{"compound": "ordered In₀.₂Ga₀.₂Al₀.₆P", "space_group": "Imm2, No. 44", "method": "MACE-MPA-0+D3(BJ) (machine-learned potential)", "unit cell volume (20 atoms) [Å³]": 425.1}
{"compound": "ordered Al₀.₅In₀.₅N", "space_group": "P4/nmm, No. 129", "method": "PET-OMAD-S (machine-learned potential)", "unit cell volume [Å³]": 85.09, "number of atoms in the cell": 8, "volume per atom [Å³]": 10.64}
{"compound": "Ni₂Co₃Y", "space_group": "Cmmm, No. 65", "method": "GGA-PBEsol", "unit cell volume (Z = 2) [Å³]": 157.5}
{"compound": "CsCl-type AlNi", "method": "vdW-DF2", "unit cell volume (Z = 1) [Å³]": 25.32, "volume per atom [Å³]": 12.66}